First-principles data

1. Li2TeCl6 (No. 162): the RPA on parting layers (on PBEsol's orbitals, with r2SCAN+D4's spacing and relaxation) exfoliation energy by the RPA 9.6 meV/Å²